Calculations on CaMnCuC [No. 129] with r2SCAN meta-GGA yield a zz component of the C electric-field-gradient tensor in its principal axis system of 0.63 ×10²¹ V/m² and a (Vxx − Vyy)/Vzz at the C site of 0.00.